First-principles data

[r²SCAN with HSE06 band edges] ScF3 in Pm-3m, Mg on Sc's site (remark: further charges may be stable): no-phonon line energy for electron trapping by the defect in charge state 0 = 6.06 eV, reorganisation energy λ for electron capture by a centre of charge 0 = 2.29 eV, mean phonon energy Eph for capture of an electron by the 0 charge state = 45 meV, Huang–Rhys factor (lower bound) for electron capture in the 0 charge state = 51.3, classical ΔEb for nonradiative electron capture at charge 0 = 1.55 eV, PL band maximum ħω_max for radiative capture of a CBM electron in charge state 0 = 3.77 eV